When Cu4SI2 (#4) is calculated with r2SCAN+D4, the volume of the unit cell (Z = 2) is 305.8 Å³ and the volume per atom is 21.84 Å³.
When Pt2OCl2 (#141) is calculated with r2SCAN+rVV10, the volume of the unit cell (20 atoms) is 406.6 Å³.
We ran vdW-DF3-opt2 on C6H8N2O4 (#14) and found that its volume of the unit cell is 381.7 Å³ and its number of atoms in the cell is 40.
When NbCaN2 (#166) is calculated with r2SCAN, the volume of the unit cell (hexagonal axes) is 145.1 Å³ and the number of formula units Z is 3.
When α-quartz GeO2 (P3121) is calculated with TM, the volume of the unit cell (Z = 3) is 118.2 Å³.
When CuAu (#187) is calculated with PBEsol, the volume of the unit cell (2 atoms) is 29.01 Å³ and the volume per atom is 14.50 Å³.
When Rh8PdPt (P4/m) is calculated with MACE-MPA-0 (machine-learned potential), the volume of the unit cell is 143.8 Å³, the number of atoms in the cell is 10 and the volume per atom is 14.38 Å³.
We ran LDA on MgSnO2 (#99) and found that its volume of the unit cell (4 atoms) is 67.48 Å³.
When Zn2Mg3O5 (#12) is calculated with PET-OMAD-S (machine-learned potential), the volume of the unit cell (20 atoms) is 190.2 Å³ and the volume per atom is 9.512 Å³.
When CoZnS2 (#115) is calculated with r2SCAN+rVV10, the volume of the unit cell is 75.26 Å³ and the number of formula units Z is 1.
We ran LDA on beta′-AlNi2Ti and found that its volume of the unit cell (Z = 4) is 192.3 Å³ and its volume per atom is 12.02 Å³.
We ran PBE on InBSbAs (#25) and found that its volume of the unit cell is 94.35 Å³ and its number of formula units Z is 1.
When Al3InBN5 (#160) is calculated with PET-OMAD-S (machine-learned potential), the volume of the unit cell (hexagonal axes) is 314.9 Å³ and the number of atoms in the cell is 30.
We ran optB88-vdW on AuY2O2 (#139) and found that its volume of the unit cell is 178.2 Å³ and its number of formula units Z is 2.
When Ba2SiAl (#160) is calculated with HISS (remark: doubtful: the cell's symmetry or starting geometry may have kept it from a lower structure), the volume of the unit cell (hexagonal axes) is 450.7 Å³ and the number of atoms in the cell is 12.
We ran PBE+D3(BJ) on Na2PbSiO4 (Pmmm) and found that its volume of the unit cell is 93.11 Å³ and its number of atoms in the cell is 8.
We ran revTPSS on Co3Ru3WTa (#99) and found that its volume of the unit cell (Z = 1) is 102.4 Å³ and its volume per atom is 12.80 Å³.
When Mn3Mo2Si (#194) is calculated with PBEsol, the volume of the unit cell (12 atoms) is 147.2 Å³.
When Hg3SSe2 (#36) is calculated with PET-MAD-S 1.6 (machine-learned potential), the volume of the unit cell (Z = 4) is 685.2 Å³ and the volume per atom is 28.55 Å³.
When BaGeBr6 (#225) is calculated with PBEsol, the volume of the unit cell (32 atoms) is 1404 Å³.
We ran r2SCAN+rVV10 on Al2CTe (I-42d) and found that its volume of the unit cell is 296.8 Å³ and its number of formula units Z is 4.
We ran r2SCAN+rVV10 on K2OsBr6 (I4/mmm) and found that its volume of the unit cell is 535.3 Å³ and its number of formula units Z is 2.
We ran LDA on SiC2P4 (Pn-3m) and found that its volume of the unit cell (Z = 2) is 692.1 Å³ and its volume per atom is 49.44 Å³.
We ran MS0 on ScHfZnIn (P4mm) and found that its volume of the unit cell is 78.63 Å³ and its number of formula units Z is 1.
We ran r2SCAN on CaRe4Si2 (Cmmm) and found that its volume of the unit cell (Z = 2) is 236.6 Å³.
We ran PET-OMat-S (machine-learned potential) on YIn3N4 (#11) and found that its volume of the unit cell (16 atoms) is 215.6 Å³.
When Al2NiSc (#63) is calculated with PBEsol, the volume of the unit cell (16 atoms) is 249.6 Å³.
We ran PBEsol on PdNi2Ga (P4/mmm) and found that its volume of the unit cell is 48.74 Å³ and its number of atoms in the cell is 4.
We ran r2SCAN on RuAu2O5 (#58) and found that its volume of the unit cell is 217.1 Å³, its number of formula units Z is 2 and its volume per atom is 13.57 Å³.
We ran r2SCAN on Zn10AuPd3Mg2 (#8) and found that its volume of the unit cell (Z = 2) is 486.2 Å³.
When Ni2PtCu5 (#139) is calculated with r2SCAN, the volume of the unit cell (Z = 2) is 187.2 Å³ and the volume per atom is 11.70 Å³.
When Lu4CS3 (#139) is calculated with N12, the volume of the unit cell (16 atoms) is 287.0 Å³.